1. Sr2Sn (space group Pnma): r²SCAN high-frequency dielectric constant 13.4, ε_ion 10.3, index of refraction (n) 3.66, birefringence magnitude 0.123, normal-incidence reflectance below the band gap 0.326, clamped-ion polarisability 22.1 Å³ per formula unit
2. LiTlS2 (space group Pna21): r²SCAN mean Bader basin volume V_Bader of Li 3.7 Å^3, mean Bader basin volume V_Bader of Tl 24.1 Å^3, mean Bader basin volume V_Bader of S 33.8 Å^3
3. Cu10Zn (space group C2/m): r²SCAN ε2^inter(0.5 eV) 15, ε2^inter(0.75 eV) 4.1, ε2^inter(1 eV) 1.8, ε2^inter(1.25 eV) 0.96, ε2^inter(1.5 eV) 0.66, ε2^inter(2 eV) 5.6
4. AgMgCrF6 (space group No. 163): r²SCAN+U mean Bader basin volume V_Bader of Ag 20.2 Å^3, mean Bader basin volume V_Bader of Mg 4.5 Å^3, mean Bader basin volume V_Bader of Cr 7.5 Å^3, mean Bader basin volume V_Bader of F 14.7 Å^3
5. PrMgSn (space group No. 62): r²SCAN (remark: 4f levels left out) total DOS at the Fermi energy calculated with SOC 0.40 per eV per atom
6. Nb2O5 (space group No. 12): MACE-MPA-0 (machine-learned potential) bulk modulus 66 GPa
7. Nb3Ge5As (space group No. 5): r²SCAN formation energy per atom -0.3 eV per atom
8. Hf3Pd4As4 (space group No. 6): r²SCAN bare plasma frequency ωpl 0.92 eV, square root of the mean-square Fermi velocity 2.69 ×10⁵ m/s, ρ·λ 171 ×10⁻¹⁶ Ω m², smallest principal plasma frequency 0.66 eV, largest principal value of ωp 1.10 eV, ρλ along the most favorable axis 106 ×10⁻¹⁶ Ω m²